Computed values

PBE+D3 run on CdI2-type hafnium ditelluride finished: conventional cell volume (Z = 1) = 86.25 Å³
rev-vdW-DF2 run on Ca2PbCl6 (space group P-31c) finished: unit cell volume = 514.1 Å³, number of atoms in the cell = 18
PET-OMat-S (machine-learned potential) run on GaAlSb2 (space group P-4m2) finished: unit cell volume = 120.5 Å³, number of formula units Z = 1, volume per atom = 30.13 Å³
PET-OMAD-S+D3(BJ) (machine-learned potential) run on C7H5Bi (space group Pc) finished: unit cell volume (26 atoms) = 287.7 Å³